DFT results

Q: What does HSE give for monoclinic tin sulfide (Sn3S4) (#12)?
A: The calculated band gap is 0.74 eV.

Q: What does r²SCAN give for monoclinic Sc2OSe2 (#12)?
A: The net magnetic moment is 0.00 μB per atom.

Task: estimate the HSE result for a Fe-on-Bi substitution in orthorhombic bismuth thiophosphate (#73) (crystallographic site 8e, x/a = 0, y/b = 0.25, z/c = 0.11) (remark: further charges may be stable).
Answer: transition level above valence band (+3/+2) 0.26 eV, transition level below conduction band (+3/+2) 2.02 eV, transition level above valence band (+2/-1) 1.05 eV and transition level below conduction band (+2/-1) 1.24 eV

Q: What does r2SCAN+U give for MnVO4 (Cmcm)?
A: The net magnetic moment is 0.00 μB per atom.

Q: What does vdW-DF3-opt2 give for a sheet of monoclinic HfSSe (#8) (1L)?
A: The cleavage energy is 0.32 J/m².

Task: estimate the r2SCAN+rVV10 result for C18H48GeSi4 (R3).
Answer: field gradient Vzz (Ge) -0.98 ×10²¹ V/m², field gradient's asymmetry (Ge) 0.00, quadrupole coupling size (Ge) 4.66 MHz and highest NQR line (Ge) 0.777 MHz

Q: What does r2SCAN+D3(BJ) give for monoclinic CsKScBiS4 (#10)?
A: The mean electron effective mass is 0.77 electron masses.

Q: What does r2SCAN+rVV10 give for rhombohedral thallium scandium selenide (TlScSe2) (#166)?
A: The field gradient Vzz (Tl) is -8.15 ×10²¹ V/m², the field gradient's asymmetry (Tl) is 0.00, the field gradient Vzz (Sc) is -0.008 ×10²¹ V/m², the field gradient's asymmetry (Sc) is 0.00, the quadrupole coupling size (Sc) is 0.043 MHz and the highest NQR line (Sc) is 0.009 MHz.

Task: estimate the GGA-PBEsol result for tetragonal magnesium yttrium lanthanum oxide (MgYLa2O) (#123).
Answer: formation energy -1.24 eV per atom

Task: estimate the r2SCAN with spin–orbit coupling result for electrons in rhombohedral Sn3TeS8 (#166) (remark: The undoped crystal's own electrons and holes change the coefficient by 10 μV/K or more up to 10¹⁸ per cm³ at 600 K and up to 10¹⁹ at 900 K, and the second set's often at heavier doping and lower temperature too. Those values hang on the gap, and on giving electrons and holes the same relaxation time. r2SCAN usually makes a gap too narrow. HSE06 gives these bands a gap of 0.96 eV).
Answer: Seebeck coefficient at 900 K (doping 1e+18 per cm³) -138 μV/K, Seebeck coefficient at 900 K (doping 1e+19 per cm³) -272 μV/K, Seebeck coefficient at 900 K (doping 1e+20 per cm³) -207 μV/K and Seebeck coefficient at 900 K (doping 1e+21 per cm³) -74 μV/K

Task: estimate the r2SCAN+rVV10 result for orthorhombic strontium silver chloride (SrAgCl4) (#59).
Answer: mean Bader charge (Ag) 0.84 e, mean Bader charge (Sr) 1.65 e and mean Bader charge (Cl) -0.62 e

Task: estimate the r2SCAN with HSE06 band edges result for a F-on-S substitution in monoclinic Ag4HgGe2S7 (#9) (at (0.39, 0.19, 0.61) on Wyckoff site 4a, growth optimized to form this defect).
Answer: formation energy with Fermi level at valence band top (charge +1) -0.40 eV and formation energy with Fermi level at valence band top (charge -1) 2.51 eV